Calculated properties

When monoclinic AgO (at 600 K) is calculated with r²SCAN, the lattice thermal conductivity (κ_l) along [100] is 3.3 W/m·K, the lattice thermal conductivity along [010] is 2.4 W/m·K and the c-axis lattice thermal conductivity is 3.8 W/m·K.